First-principles data

N12-SX gives strontium gold antimonide (Sr2AuSb) in I4/mmm a unit-cell volume of 244.3 Å³, a number of formula units Z of 2 and a volume per atom of 30.54 Å³.

PET-OMat-S (machine-learned potential) predicts that Mg4Ag2Au4InPb in P2/m has a unit-cell volume of 235.9 Å³ and a number of formula units Z of 1.